{"formula": "C20H20F4N8O10", "sg": "P-1", "xc": "r²SCAN+rVV10", "Bader partial charge averaged over C sites [e]": 1.00, "Bader partial charge averaged over H sites [e]": 0.28, "Bader partial charge averaged over O sites [e]": -1.22, "Bader partial charge averaged over N sites [e]": -1.34, "Bader partial charge averaged over F sites [e]": -0.68}
{"formula": "La2Zn2Al", "sg": "C2/m", "xc": "r2SCAN", "formation energy [eV per atom]": -0.40}